Calculated properties

According to r2SCAN meta-GGA, Ba₂F₂S₃Sn in Pnma has a vibrational Helmholtz free energy at 50 K of 33 meV atom⁻¹, a vibrational Helmholtz free energy at 100 K of 29 meV atom⁻¹, a vibrational Helmholtz free energy at 200 K of 9 meV atom⁻¹, a vibrational Helmholtz free energy at 298 K of -21 meV atom⁻¹, a vibrational Helmholtz free energy at 600 K of -154 meV atom⁻¹ and a vibrational Helmholtz free energy at 1000 K of -391 meV atom⁻¹.